Simulation summary

SrTiN2 (R-3m) by WC → density of states within about 0.2 eV of the Fermi level 0.054 states/eV per atom
Y4C2SbAs (P-6m2, hexagonal) by r2SCAN meta-GGA → density of states within about 0.2 eV of the Fermi level 0.275 states/eV per atom
Ir2AuZn8 (Cmmm) by r2SCAN meta-GGA → interband ε2 (0.5 eV) 71, interband ε2 (0.75 eV) 43, interband ε2 (1 eV) 44, interband ε2 (1.25 eV) 35, interband ε2 (1.5 eV) 23, interband ε2 (2 eV) 16
NaMn5Cl12 (C2/m, monoclinic) by r2SCAN+U+rVV10 → density 2.91 g/cm³, energy above competing phases 10 meV/atom